First-principles data

Compound & Symmetry & Case & Theory & Remark & Result \\
\hline
Na2LiN3H6 & P42/m, no. 84 & hydrogen vacancy (VH), 8k site at (0.24, 0.31, 0.43), chemical potentials set by the host's decomposition phases & r2SCAN with HSE06 band edges & - & formation energy E_f of the defect with charge 0 for a Fermi level at the top of the valence band 1.75 eV; formation energy E_f of the defect with charge -1 for a Fermi level at the top of the valence band 3.94 eV \\
beta-Ge3N4 & - & germanium vacancy (VGe), Δμ from equilibrium with the host's decomposition products & r2SCAN with HSE06 band edges & - & formation energy E_f of the defect with charge 0 for a Fermi level at the top of the valence band 6.42 eV; formation energy E_f of the defect with charge -1 for a Fermi level at the top of the valence band 9.05 eV; formation energy E_f of the defect with charge -3 for a Fermi level at the top of the valence band 14.47 eV; formation energy E_f of the defect with charge -4 for a Fermi level at the top of the valence band 17.37 eV \\
Mg4Bi2O9 & P-3c1, no. 165 & tin-on-bismuth substitution (SnBi), Δμ from equilibrium with the host's decomposition products & r2SCAN with HSE06 band edges & further charges may be stable & formation energy E_f of the defect with charge +1 for a Fermi level at the top of the valence band 1.89 eV; formation energy E_f of the defect with charge 0 for a Fermi level at the top of the valence band 1.67 eV; formation energy E_f of the defect with charge -1 for a Fermi level at the top of the valence band 2.91 eV \\
PbTi2O6 & C2/m & Tb on Pb's site, in equilibrium with the phases into which the crystal would decompose & r2SCAN with HSE06 band edges & - & formation energy E_f of the defect with charge -1 for a Fermi level at the top of the valence band 1.71 eV \\
Ge(SO3)2 & P21/c & Si on Ge's site, in the growth that favours it most & r2SCAN with HSE06 band edges & further charges may be stable & formation energy E_f of the defect with charge 0 for a Fermi level at the top of the valence band 0.62 eV \\
Ge(TeO3)2 & P21/c & interstitial O, in the growth that favours it most & r2SCAN with HSE06 band edges & further charges may be stable & formation energy E_f of the defect with charge +1 for a Fermi level at the top of the valence band 1.32 eV; formation energy E_f of the defect with charge 0 for a Fermi level at the top of the valence band 2.35 eV; formation energy E_f of the defect with charge -2 for a Fermi level at the top of the valence band 8.84 eV \\
SnAg2TeSe2 & Cmc21, no. 36 & antimony-on-tin substitution (SbSn), in the growth environment that most promotes this defect & r2SCAN+rVV10 with HSE06 band edges & - & formation energy E_f of the defect with charge +1 for a Fermi level at the top of the valence band 0.28 eV; formation energy E_f of the defect with charge 0 for a Fermi level at the top of the valence band 0.61 eV; formation energy E_f of the defect with charge -1 for a Fermi level at the top of the valence band 1.06 eV \\
ordered MgTe0.5Se0.5 & Cm, no. 8 & interstitial magnesium (Mg_i), in the growth environment that most promotes this defect & r2SCAN+rVV10 with HSE06 band edges & further charges may be stable & formation energy E_f of the defect with charge +2 for a Fermi level at the top of the valence band -2.26 eV \\